Calculated properties

Calculations on beta-K2Te2 with r²SCAN+rVV10 yield a hole effective mass mh* in the (001) plane of 1.7 m₀ and an effective mass of holes in the c direction of 0.75 m₀.
With r²SCAN, we obtain for AsCoMn (P-62m) a plasma energy of 3.36 eV, a vF,rms of 3.55 ×10⁵ m/s, a resistivity–mean free path product (ρλ) of 16.9 ×10⁻¹⁶ Ω m², a lowest free-carrier plasma energy of 2.87 eV, a highest plasma frequency ωp in any direction of 4.18 eV and a ρ0λ along the best axis of 10.2 ×10⁻¹⁶ Ω m².
With r²SCAN, we obtain for BaNa2O7P2 (R32) an in-plane electron effective mass m*ab of 0.57 m₀ and an effective electron mass in the c direction of 0.70 m₀.
Calculations on free carriers (electrons) in AgAlGeTe4 (I-4) with r²SCAN+SOC (remark: The undoped crystal's own electrons and holes change the coefficient by 10 μV/K or more up to 10¹⁸ per cm³ at 600 K and up to 10¹⁹ at 900 K, and the second set's often at heavier doping and lower temperature too. Those values hang on the gap, and on giving electrons and holes the same relaxation time. r2SCAN usually makes a gap too narrow. HSE06 gives these bands a gap of 0.88 eV) yield a maximum PF/τ at 300 K with a Seebeck coefficient of at least 100 μV/K in magnitude of 2.5 ×10¹⁰ W/(m K² s), a maximum PF/τ at 600 K with a Seebeck coefficient of at least 100 μV/K in magnitude of 6.7 ×10¹⁰ W/(m K² s) and a maximum PF/τ at 900 K with a Seebeck coefficient of at least 100 μV/K in magnitude of 13 ×10¹⁰ W/(m K² s).
Calculations on LaRhBi2 (P4/nmm) with r²SCAN+rVV10 yield a stiffness coefficient c11 of 117 GPa, a stiffness coefficient c12 of 58.9 GPa, a stiffness coefficient c13 of 47.1 GPa, a stiffness coefficient c33 of 95.9 GPa, a stiffness coefficient c44 of 32.5 GPa and a stiffness coefficient c66 of 47.8 GPa.
Calculations on MgPuS5Sr2 (Cmc2_1) with r²SCAN yield a saturation magnetization of 0.21 T.
With r²SCAN, we obtain for A-type O3Pr2 (T/K = 600) a median free path of the heat carriers of 5.9 nm, a median speed of heat-carrying phonons of 3.1 km/s and a median τ of heat-carrying phonons of 2.0 ps.
Calculations on AcHgTl (P6_3mc) with PBEsol yield a volume of 29.5 Å³/atom.
With HSE06, we obtain for the complex formed by F replacing O and S replacing O in monoclinic HfO2 (P2_1/c) (remark: a level of F_O–S_O may be missing; shallow levels aren't counted) a most negative stable charge state of -1 e.
Calculations on FeLi2O3 (C2/m) with r²SCAN+U yield a formation energy relative to the convex hull of 1 meV atom⁻¹ and a density of 3.80 g/cm3.
Calculations on an Au2O4Sr(110) slab (I4_1/a) (terminated by half a layer of Au, with O beneath) with r²SCAN yield an outward relaxation of surface Au atoms relative to the slab center of -0.59 Å.
With revM11, we obtain for B6CaO12Pb2 (R-3) (biaxially strained by -2.25% in the (0001) plane, cell otherwise fixed) a computed Eg of 10.60 eV.